Computed values

Compound & Symmetry & Theory & E$_{form}$ [eV per atom] \\
\hline
NaSO4 & P-1 & MACE-MPA-0 (machine-learned potential) & -1.60 \\